When EuH2 (Fm-3m) is calculated with DFT-PBEsol, the conventional cell volume is 163.9 Å³ and the number of formula units Z is 4.